First-principles data

[DFT-LDA] cubic antiperovskite Sr3SiO: unit cell volume (5 atoms) = 120.4 Å³, volume per atom = 24.07 Å³
[PBEsol+D3] Ca2ZnO2Cl2 (I4/mmm, no. 139): unit cell volume = 218.4 Å³, number of atoms in the cell = 14
[DFT-LDA] Au3PSe4 (I-42m, no. 121): unit cell volume = 376.2 Å³, number of atoms in the cell = 16
[r²SCAN+rVV10] CsNa2AgCl4 (Cmcm, no. 63): unit cell volume = 858.9 Å³, number of atoms in the cell = 32